At the r²SCAN level, Al5NiY (P4/mmm, no. 123) shows a ΔE_hull of 42 meV/atom, an E_coh per atom of 4.30 eV per atom, a density of states at the Fermi level of 0.29 per eV per atom, a bare Sommerfeld coefficient of 4.76 mJ/(mol K²) and a theoretical density of 3.91 g/cm3. At the r²SCAN level, Hf2CTe (P63/mmc) shows a ΔE_hull of 23 meV/atom, an E_coh per atom of 6.59 eV per atom, a density of states at the Fermi level of 0.18 per eV per atom, a bare Sommerfeld coefficient of 1.68 mJ/(mol K²), a theoretical density of 11.74 g/cm3 and a formation energy per atom including spin-orbit coupling of -0.935 eV per atom.